Crystal	Space group	Theory	Result
NaCrTiO4	P2_1/m	LDA	volume of the conventional unit cell (14 atoms) 157.4 Å³
Ga2PAs	P3m1	PBEsol	unit cell volume 85.40 Å³; number of formula units Z 1
AuInSn	Cm	r2SCAN	unit-cell volume (Z = 6) 440.4 Å³
Ge2SeTe	Pmn2_1	rev-vdW-DF2	cell volume 206.3 Å³; number of formula units Z 2
Hf2MoO7	P-1	r2SCAN+rVV10	conventional cell volume (40 atoms) 475.6 Å³
CsNaZn3O4	Cm	PBEsol	unit cell volume 254.7 Å³; number of formula units Z 2
CdZnGeO4	Imma	PBEsol	cell volume (Z = 4) 325.6 Å³
Pd4Ge	P-1	PET-OMat-S (machine-learned potential)	cell volume 153.1 Å³; number of formula units Z 2
HfV3Si2C6	P3m1	r2SCAN	unit cell volume 141.0 Å³; number of atoms in the cell 12
MgIr2Sn2	P-3m1	HSE06	unit cell volume (Z = 1) 93.16 Å³
Mg5PdAl	P4/mmm	rev-vdW-DF2	volume of the unit cell 147.2 Å³; number of formula units Z 1
La2FeZnC	P4/mmm	r2SCAN	unit cell volume (Z = 1) 108.0 Å³; volume per atom 21.60 Å³
W3MoS6Se2	P3m1	rVV10	conventional cell volume 231.0 Å³; number of formula units Z 1
TlBiO2	I-4	r2SCAN+rVV10	volume of the unit cell (Z = 8) 733.1 Å³
TaSiC2	P6_3mc	revPBE	unit cell volume (8 atoms) 100.9 Å³; volume per atom 12.61 Å³
NaBeBi	P4/nmm	HSE06	unit cell volume 136.7 Å³; number of formula units Z 2
Rb2BaSrI6	R3	r2SCAN	cell volume V (hexagonal axes, 30 atoms) 1590 Å³
TaPt	R-3m	PET-OMat-S (machine-learned potential)	cell volume (hexagonal axes) 100.2 Å³; number of atoms in the cell 6
Ti8AgPdZn2	I4/mmm	PBEsol	volume of the conventional unit cell (Z = 2) 381.2 Å³
Cr2Mn3Al	P4/mmm	optB86b-vdW	unit cell volume 67.31 Å³; number of formula units Z 1; volume per atom 11.22 Å³
BaIrGe2	R-3m	optB86b-vdW+U	cell volume V (hexagonal axes, Z = 3) 275.9 Å³
KIn2Br3	Cmcm	r2SCAN+rVV10	volume of the conventional unit cell (24 atoms) 784.3 Å³
Sc3NiAl3Si2	P-62m	r2SCAN	cell volume (Z = 1) 147.9 Å³
SrZnSb2	Pnma	r2SCAN+rVV10	cell volume V 441.4 Å³; number of atoms in the cell 16; volume per atom 27.59 Å³